{"compound": "TbPd₅Sb", "space_group": "P4/mmm, #123", "method": "r²SCAN", "shear modulus G [GPa]": 47, "E [GPa]": 126}
{"compound": "orthorhombic Mo₂C(010) on a hexagonal Ru₇B₃(101̄0) substrate", "method": "r²SCAN+rVV10", "separation work [J/m^2]": 5.07, "shortest nearest-neighbour distance across the interface [Å]": 2.00, "contact potential difference [eV]": -0.412}
{"compound": "Ca3Pd2", "space_group": "R-3", "system": "at 600 K", "method": "r²SCAN", "median mean free path of heat carriers [nm]": 13, "v_median of heat-carrying phonons [km/s]": 2.0, "median relaxation time of heat-carrying phonons [ps]": 6.4}
{"compound": "Y₃Sc₂Mg₃", "space_group": "Immm, #71", "method": "r²SCAN", "EFG Vzz (Sc) [×10²¹ V/m²]": -0.78, "asymmetry parameter of the electric field gradient at Sc": 0.98, "absolute value of eQV_zz/h at the scandium nucleus [MHz]": 4.17, "maximum scandium nuclear quadrupole resonance (NQR) frequency [MHz]": 0.800}